## FeSbTe [P2$_1$/c, #14], (010)-oriented surface
r²SCAN results
electron work function: 4.61 eV

## silver potassium carbonate (KAgCO$_3$) [Ibca, #73]
r²SCAN results
nearest-neighbour bond length d(C–O): 1.27 angstrom
nearest-neighbour bond length d(Ag–O): 2.09 angstrom
nearest-neighbour bond length d(K–O): 2.68 angstrom

## ordered Mg$_3$Ga$_{0.5}$Al$_{0.5}$ [Amm2, #38]
r²SCAN results
unscreened free-carrier plasma energy ħω_p: 6.70 eV
minimum unscreened plasma energy over polarizations: 6.43 eV
ħω of the lowest plasmon: 12.08 eV
localized surface plasmon resonance quality factor −ε$_1$/ε$_2$ at 633 nm: 2.0
solar absorptance of an opaque sample: 13 %
visible light transmission (VLT) through a 10 nm film: 16 %

## InAgTeS$_4$ [Imma, #74], p-type conduction
r²SCAN + spin-orbit coupling results
remark: The undoped crystal's own electrons and holes change the coefficient by 10 μV/K or more up to 10¹⁸ per cm³ at 600 K and up to 10¹⁹ at 900 K, and the second set's often at heavier doping and lower temperature too. Those values, of which some even have their sign reversed, hang on the gap, and on giving electrons and holes the same relaxation time. r2SCAN usually makes a gap too narrow. HSE06 gives these bands a gap of 1.16 eV
thermoelectric power at room temperature and a carrier density of 1e+18 cm⁻³: 707 uV/K
thermoelectric power at room temperature and a carrier density of 1e+19 cm⁻³: 509 uV/K
thermoelectric power at room temperature and a carrier density of 1e+20 cm⁻³: 311 uV/K
thermoelectric power at room temperature and a carrier density of 1e+21 cm⁻³: 119 uV/K

## BaS$_2$O$_6$ [R3, #146]
r²SCAN results
remark: doubtful: it includes the strain energy of another functional's geometry
E$_{form}$: -1.83 eV atom⁻¹

## Sc$_3$Hf$_2$Sb$_3$ (scandium hafnium antimonide) [P6$_3$/mcm, #193]
r²SCAN results
average interband dielectric loss factor ε″ over the 800–2500 nm band: 28

## intermetallic Fe$_2$Ni$_9$Pb [P4/mmm, #123]
MACE-MPA-0 (machine-learned potential) results
elastic stiffness constant C$_{44}$: 96.13 GPa
Poisson's ratio ν$_H$ in the Hill approximation: 0.305
speed of sound (longitudinal, polycrystalline): 5.386 km s⁻¹
shear sound speed (polycrystalline): 2.852 km s⁻¹
Debye characteristic temperature from elastic data: 414.4 K

## intermetallic Y$_2$AgSn$_3$ [Fmmm, #69]
r²SCAN results
unscreened free-carrier plasma energy ħω_p: 3.40 eV
minimum unscreened plasma energy over polarizations: 3.01 eV
ħω of the lowest plasmon: 13.30 eV
localized surface plasmon resonance quality factor −ε$_1$/ε$_2$ at 633 nm: 0.26
solar absorptance of an opaque sample: 37 %
visible light transmission (VLT) through a 10 nm film: 21 %

## In7P2As2Sb3 [R3m], +1.2% uniaxial strain along [0001]
PBEsol results
energy relative to the unstrained structure: 1.077 meV atom⁻¹
tension-positive uniaxial stress: 0.960 GPa

## ordered In$_{0.5}$Al$_{0.5}$Se [R3m, #160], (11-20)-oriented surface, 5.6-Å-thick slab
HSE06 results
calculated E$_{gap}$: 1.48 eV

## ZnAl4As4Se [R3m], at 300 K
r²SCAN results
median mean free path of heat-carrying phonons: 110 nm
κ-weighted median phonon speed: 2.7 km s⁻¹
median phonon lifetime (heat-carrying modes): 42 ps

## ordered Sr$_{0.5}$Ca$_{0.5}$O$_2$ [C2, #5], (10-1)-oriented surface, terminated by 2 O over SrCa, from the bulk band edges
r²SCAN results
surface electron affinity: 1.25 eV

## LaBaNO [R3m, #160], +1% (10-10) biaxial strain
TM results
energy relative to the unstrained structure: 1.177 meV atom⁻¹
⟨σ$_∥$⟩ (tension positive): 1.210 GPa

## BaGaAlS4 [P4/nbm], holes
r²SCAN + spin-orbit coupling results
thermoelectric power at room temperature and a carrier density of 1e+18 cm⁻³: 577 uV/K
thermoelectric power at room temperature and a carrier density of 1e+19 cm⁻³: 383 uV/K
thermoelectric power at room temperature and a carrier density of 1e+20 cm⁻³: 211 uV/K
thermoelectric power at room temperature and a carrier density of 1e+21 cm⁻³: 72 uV/K

## Pb$_3$Ge$_3$S$_2$Se$_2$Te$_2$ [Cm, #8]
HSE06 results
E$_{form}$: -0.30 eV atom⁻¹

## SbSe$_2$ [C2/m, #12]
HSE06 results
calculated monolayer band gap: 1.70 eV

## Y$_2$CrO$_6$ (yttrium chromium oxide) [C2/c, #15]
r²SCAN shifted to the HSE06 gap results
b-axis refractive index at 589 nm: 2.30
index of refraction at 589 nm for light polarized 3° from the c-axis: 2.30
refractive index at 589 nm nearly normal to the bc plane: 2.37

## IrCoNiSi$_6$ (iridium cobalt nickel silicide) [Imm2, #44]
r²SCAN results
E$_{form}$: -0.46 eV atom⁻¹

## Cr$_2$VS$_4$ (chromium vanadium sulfide) [Pbam, #55]
r²SCAN results
magnetization M: 0.00 μB/atom

## rhombohedral Ge$_4$As$_2$Te$_7$(0001) covered by full-Heusler Co$_2$FeAl(111)
r²SCAN+rVV10 results
minimum interfacial distance: 2.58 angstrom
potential step due to the interface dipole: -0.14 eV

## potassium hexafluoropalladate(IV) (K$_2$PdF$_6$) [P-3m1, #164], at a temperature of 300 K
r²SCAN results
size of cubic forces relative to harmonic forces in per cent for classical thermal motion: 18
4ph percentage of the scattering rate of heat-carrying modes: 25
coherences' conductivity κ$_C$ as a percentage of total lattice thermal conductivity: 18

## Sr4IrAu [P4/mmm]
r²SCAN results
V/N: 33.9 Å3/atom

## ZrPtGe (zirconium platinum germanide) [Pnma, #62], (001)-oriented surface, 15.3-Å-thick slab
r²SCAN results
electron work function: 4.06 eV

## Nb2SiTe4 [P21/c], N on Te's site, site 4e at 0.38 0.52 0.62, in the growth that favours it most
r²SCAN+rVV10 with HSE06 band edges results
defect formation energy at the valence band maximum (q = +1): 3.05 eV
defect formation energy at the valence band maximum (q = 0): 2.99 eV
defect formation energy at the valence band maximum (q = -1): 3.23 eV